r2SCAN predicts that AgPt4Sr2As3 (space group P-4m2) has a plasma frequency of 4.24 eV, a rms Fermi velocity of 5.86 ×10⁵ m/s, a resistivity times mean free path of 16.4 ×10⁻¹⁶ Ω m², a lowest plasma frequency of 3.64 eV, a highest plasma frequency of 4.51 eV and a resistivity times mean free path along best axis of 14.2 ×10⁻¹⁶ Ω m². r2SCAN predicts that IrNiMg (space group Imma) has a plasma frequency of 4.24 eV, a rms Fermi velocity of 3.82 ×10⁵ m/s, a resistivity times mean free path of 11.9 ×10⁻¹⁶ Ω m², a lowest plasma frequency of 3.63 eV, a highest plasma frequency of 5.11 eV and a resistivity times mean free path along best axis of 9.13 ×10⁻¹⁶ Ω m².